{"compound": "F5KMgTl2", "space_group": "Immm", "method": "r2SCAN", "hole mass (along c) [m_e]": 3.0, "hole mass (along a) [m_e]": 3.8, "hole mass (along b) [m_e]": 7.0}
{"compound": "Ag5Mg2Sn2", "space_group": "Amm2", "method": "r2SCAN", "width of hyperbolic range [eV]": 0.00, "mean interband ε2 from 800 to 2500 nm": 44}
{"compound": "MoSi2-type Ti2Pd", "space_group": "I4/mmm", "system": "Mo substituting for Ti, 1 in 18", "method": "optB86b-vdW", "remark": "doubtful: it includes the strain energy of another functional's geometry", "substitution energy [eV]": 1.06}
{"compound": "SrPb2I6", "space_group": "C2/m", "method": "r2SCAN+rVV10", "energy above hull [meV/atom]": 6, "cohesive energy [eV/atom]": 3.00, "density [g/cm³]": 5.35, "formation energy with spin-orbit coupling [eV/atom]": -1.065}
{"compound": "CoNi4Sn", "space_group": "C2/m", "method": "rVV10+SOC", "net magnetic moment [μB per atom]": 0.38}
{"compound": "CoMg3Ni2", "space_group": "Fd-3m", "method": "r2SCAN+SOC", "orbital moments (spins along a, Co) [μB]": 0.090, "orbital moments (spins along a, Ni) [μB]": 0.032}
{"compound": "Y(SeO3)F", "space_group": "P21/m", "method": "r2SCAN", "remark": "elastically unstable", "elastic constant (C46) [GPa]": -13.3}
{"compound": "C20H12ClFO2S", "space_group": "P-1", "method": "r2SCAN+rVV10", "distance to the next valence band [eV]": 0.36}
{"compound": "PdSiZr", "space_group": "Pnma", "system": "n-type conduction", "method": "HSE06+SOC", "Seebeck coefficient at 900 K (doping 1e+18 per cm³) [μV/K]": -12, "Seebeck coefficient at 900 K (doping 1e+19 per cm³) [μV/K]": -13, "Seebeck coefficient at 900 K (doping 1e+20 per cm³) [μV/K]": -24, "Seebeck coefficient at 900 K (doping 1e+21 per cm³) [μV/K]": -68}
{"compound": "Ba2CaSr", "space_group": "P4mm", "method": "WC", "density of states within about 0.2 eV of the Fermi level [states/eV per atom]": 1.091, "mean Fermi velocity [10⁵ m/s]": 2.539}
{"compound": "Al2Se5", "space_group": "C2/m", "method": "r2SCAN+rVV10", "elastic constant (C46) [GPa]": -0.6}
{"compound": "CrCuHfS4", "space_group": "P21/m", "method": "r2SCAN", "magnetisation [T]": 0.25, "spin polarisation at Fermi level [%]": 40}
{"compound": "MgSiF6 (magnesium hexafluorosilicate)", "space_group": "P-31c", "method": "HSE06", "calculated least direct gap [eV]": 10.51}
{"compound": "C14H14Cl2CuN2O2", "space_group": "P-1", "method": "r2SCAN+rVV10", "elastic constant (C44) [GPa]": 10.5, "elastic constant (C55) [GPa]": 7.5, "elastic constant (C66) [GPa]": 4.7, "elastic constant (C14) [GPa]": 1.1, "elastic constant (C15) [GPa]": 8.7, "elastic constant (C16) [GPa]": 4.4}
{"compound": "SSc2Se2", "space_group": "Immm", "system": "evaluated at temperature T = 600 K", "method": "r2SCAN", "lattice thermal conductivity (a) [W/(m K)]": 5.6, "lattice thermal conductivity (b) [W/(m K)]": 4.7, "lattice thermal conductivity (c) [W/(m K)]": 2.5}
{"compound": "C4Si3Ti", "space_group": "R3m", "method": "r2SCAN", "calculated smallest direct gap [eV]": 1.788}